Simulation summary

We ran PBE on lead at the indium position in zincblende InAs [F-43m] (substitution level 1/16) (remark: doubtful: it includes the strain energy of another functional's geometry) and found that its substitutional energy is 1.1 eV.
When chromium at the tungsten position in WSiC2 [R3m] (substitution level 1/7) is calculated with PBE, the substitutional energy is -0.2 eV.
When In substituting for Sn in Pt6GaSn [P4/mmm] (1 in 4) is calculated with PBE, the substitutional energy is 0.1 eV.
We ran r2SCAN+D3(BJ) on gallium at the magnesium position (site 2 of 2) in ordered Cd0.25Mg0.75O [P-4m2] (substitution level 1/12) (remark: doubtful: it includes the strain energy of another functional's geometry) and found that its substitutional energy is 2.3 eV.
When Ga substituting for Sn in SnSi3C4 [P3m1] (under +1.5% of biaxial strain in the (0001) plane (on the ordered crystal's own axes), 1 in 4) is calculated with LDA (remark: doubtful: it includes the strain energy of another functional's geometry), the substitutional energy is -0.4 eV.
We ran r²SCAN on Nb substituting for Zr in HfZr2N3 [P-3m1] (1 in 8) and found that its substitutional energy is 1.6 eV.
When fluorine at the oxygen position in alpha-quartz SiO2 (substitution level 1/18) is calculated with WC (remark: doubtful: it includes the strain energy of another functional's geometry), the substitutional energy is 3.1 eV.
We ran PBE on selenium at the bromine position in YBe2N2Br [P-6m2] (substitution level 1/4) and found that its substitutional energy is 0.6 eV.